First-principles data

Task: estimate the r2SCAN+SOC result for p-type transport in Na2CN2 [C2/m].
Answer: thermoelectric power (TEP) at 600 K with doping of 1e+18 per cubic centimetre 852 μV K⁻¹, thermoelectric power (TEP) at 600 K with doping of 1e+19 per cubic centimetre 654 μV K⁻¹, thermoelectric power (TEP) at 600 K with doping of 1e+20 per cubic centimetre 457 μV K⁻¹ and thermoelectric power (TEP) at 600 K with doping of 1e+21 per cubic centimetre 267 μV K⁻¹